Eu5Au2Sb (I4/mcm) by PBE+U => cell volume V 1047 Å³, number of formula units Z 4, volume per atom 32.72 Å³
MgNb (P2₁/m, #11) by r2SCAN => cell volume V 1555 Å³, number of formula units Z 38
CoAg (Pm3̄m, #221) by EAM (force field) => cell volume V (2 atoms) 28.40 Å³, volume per atom 14.20 Å³
Fe12As3P4 (P-6) by PBE => cell volume V (19 atoms) 221.2 Å³, volume per atom 11.64 Å³
KTaI₆ (F4̄3m, #216) by r2SCAN => cell volume V 1513 Å³, number of atoms in the cell 32, volume per atom 47.29 Å³
Cs₂SnClBr₅ (I4mm, #107) by HSE06 => cell volume V 680.4 Å³, number of formula units Z 2, volume per atom 37.80 Å³
Ba3Ca (Fm-3m) by MACE-MPA-0 (machine-learned potential) => cell volume V 916.0 Å³, number of formula units Z 4
Mg4CdZnS6 (P2/m) by optB88-vdW => cell volume V 220.5 Å³, number of atoms in the cell 12
Sc4N2Se3 (C2/m) by HSE06 => cell volume V (18 atoms) 342.1 Å³
Na2Ru(NO)(NO2)4(OH)·2H2O (C2/m) by r2SCAN => cell volume V 1163 Å³, number of formula units Z 4
ZrVMo (Imma, #74) by PET-OMat-S (machine-learned potential) => cell volume V (Z = 4) 209.6 Å³, volume per atom 17.47 Å³
Ti₂AlB₆ (P6/mmm, #191) by r2SCAN => cell volume V 75.87 Å³, number of formula units Z 1
VMo2N3 (R32) by revTPSS => cell volume V (hexagonal axes) 172.9 Å³, number of formula units Z 3
Zr2AlC (R3m) by HSE06 => cell volume V (hexagonal axes) 206.9 Å³, number of formula units Z 3
BaPtS₆ (P1̄, #2) by r2SCAN => cell volume V (Z = 1) 239.9 Å³
LaMnNi4 (Cmmm) by r2SCAN => cell volume V 177.2 Å³, number of atoms in the cell 12
PdAuCoSn₂ (P3m1, #156) by MS1 => cell volume V 88.62 Å³, number of atoms in the cell 5
cubic InP (F4̄3m, #216) by optB88-vdW => cell volume V (8 atoms) 210.6 Å³
PdPtAl₂ (P2₁, #4) by r2SCAN => cell volume V (8 atoms) 115.4 Å³
Rb₂Li₂SiO₄ (P1̄, #2) by r2SCAN => cell volume V (Z = 2) 255.6 Å³
CsSnBr₃ (R3̄c, #167) by r2SCAN+rVV10 => cell volume V (hexagonal axes) 1145 Å³, number of formula units Z 6
In₄NP₃ (R3m, #160) by GFN1-xTB (tight binding) => cell volume V (hexagonal axes) 584.5 Å³, number of formula units Z 3
YNiRh₂ (R3̄m, #166) by r2SCAN => cell volume V (hexagonal axes) 580.3 Å³, number of formula units Z 9, volume per atom 16.12 Å³
PbAu₈In₇Se₁₆ (P4̄, #81) by HSEsol => cell volume V (64 atoms) 1811 Å³